{"formula": "CdI2-type hafnium disulfide", "case": "P replacing S, in the growth that favours it most", "xc": "r²SCAN+rVV10 with HSE06 band edges", "formation energy with Fermi level at valence band top (charge +3) [eV]": 0.40, "formation energy with Fermi level at valence band top (charge +2) [eV]": 1.48, "formation energy with Fermi level at valence band top (charge 0) [eV]": 1.95, "formation energy with Fermi level at valence band top (charge -1) [eV]": 2.58}
{"formula": "K2LiInAs2 (potassium lithium indium arsenide)", "sg": "Cmce", "case": "As self-interstitial, in the growth that favours it most", "xc": "r²SCAN+rVV10 with HSE06 band edges", "formation energy with Fermi level at valence band top (charge +3) [eV]": 2.12, "formation energy with Fermi level at valence band top (charge +2) [eV]": 1.50, "formation energy with Fermi level at valence band top (charge +1) [eV]": 1.39, "formation energy with Fermi level at valence band top (charge 0) [eV]": 1.96, "formation energy with Fermi level at valence band top (charge -1) [eV]": 2.79}
{"formula": "magnesium selenate (MgSeO4)", "sg": "Cmcm", "case": "Cu replacing Mg, in equilibrium with the phases into which the crystal would decompose", "xc": "r²SCAN with HSE06 band edges", "formation energy with Fermi level at valence band top (charge -1) [eV]": 4.30}
{"formula": "Zn2SnSe4 (zinc tin selenide)", "sg": "I-4", "case": "F replacing Se, in the growth that favours it most", "xc": "r²SCAN+rVV10 with HSE06 band edges", "formation energy with Fermi level at valence band top (charge +1) [eV]": 0.47, "formation energy with Fermi level at valence band top (charge 0) [eV]": 1.40, "formation energy with Fermi level at valence band top (charge -1) [eV]": 2.38}